AgV(SO4)2 in R-3
functional: r2SCAN+U shifted to the HSE06 gap
direct optical absorption onset E_onset at 1 μm⁻¹: 3.53 eV
calculated absorption threshold measured from the band-gap energy: 0.17 eV
direct optical absorption onset E_onset at 10 μm⁻¹: 5.43 eV
α_dir(589 nm): 0.00 per μm
theoretical maximum power conversion efficiency of a 0.5 μm thick solar cell from direct absorption: 0.8 %

Br8InNpPb2 in P2/m
functional: r2SCAN+rVV10 shifted to the HSE06 gap
direct optical absorption onset E_onset at 1 μm⁻¹: 3.37 eV
calculated absorption threshold measured from the band-gap energy: 0.70 eV
direct optical absorption onset E_onset at 10 μm⁻¹: 4.10 eV
α_dir(589 nm): 0.00 per μm
theoretical maximum power conversion efficiency of a 0.5 μm thick solar cell from direct absorption: 1.7 %

Fe2(TeO3)3 in Pnma
functional: r2SCAN+U shifted to the HSE06 gap
direct optical absorption onset E_onset at 1 μm⁻¹: 3.38 eV
calculated absorption threshold measured from the band-gap energy: 0.23 eV
direct optical absorption onset E_onset at 10 μm⁻¹: 3.81 eV
α_dir(589 nm): 0.00 per μm
theoretical maximum power conversion efficiency of a 0.5 μm thick solar cell from direct absorption: 1.7 %

RbK5H6 in C2/m
functional: r2SCAN shifted to the HSE06 gap
direct optical absorption onset E_onset at 1 μm⁻¹: 4.36 eV
calculated absorption threshold measured from the band-gap energy: 0.00 eV
direct optical absorption onset E_onset at 10 μm⁻¹: 4.48 eV
α_dir(589 nm): 0.00 per μm
theoretical maximum power conversion efficiency of a 0.5 μm thick solar cell from direct absorption: 0.0 %

Li3Y(BO3)2 in P21/c
functional: r2SCAN shifted to the HSE06 gap
direct optical absorption onset E_onset at 1 μm⁻¹: 7.63 eV
calculated absorption threshold measured from the band-gap energy: 0.65 eV
direct optical absorption onset E_onset at 10 μm⁻¹: 8.18 eV
α_dir(589 nm): 0.00 per μm
theoretical maximum power conversion efficiency of a 0.5 μm thick solar cell from direct absorption: 0.0 %

K2NaTiF6 in Immm
functional: r2SCAN+U shifted to the HSE06 gap
direct optical absorption onset E_onset at 1 μm⁻¹: 3.40 eV
calculated absorption threshold measured from the band-gap energy: 0.16 eV
direct optical absorption onset E_onset at 10 μm⁻¹: 8.33 eV
α_dir(589 nm): 0.00 per μm
theoretical maximum power conversion efficiency of a 0.5 μm thick solar cell from direct absorption: 0.2 %

C12H9ClN2O in P-1
functional: r2SCAN+rVV10 shifted to the HSE06 gap
direct optical absorption onset E_onset at 1 μm⁻¹: 3.59 eV
calculated absorption threshold measured from the band-gap energy: 0.05 eV
direct optical absorption onset E_onset at 10 μm⁻¹: 3.67 eV
α_dir(589 nm): 0.00 per μm
theoretical maximum power conversion efficiency of a 0.5 μm thick solar cell from direct absorption: 0.9 %

Mg(OH)Cl in P63mc
functional: r2SCAN+rVV10 shifted to the HSE06 gap
direct optical absorption onset E_onset at 1 μm⁻¹: 6.02 eV
calculated absorption threshold measured from the band-gap energy: 0.08 eV
direct optical absorption onset E_onset at 10 μm⁻¹: 7.91 eV
α_dir(589 nm): 0.00 per μm
theoretical maximum power conversion efficiency of a 0.5 μm thick solar cell from direct absorption: 0.0 %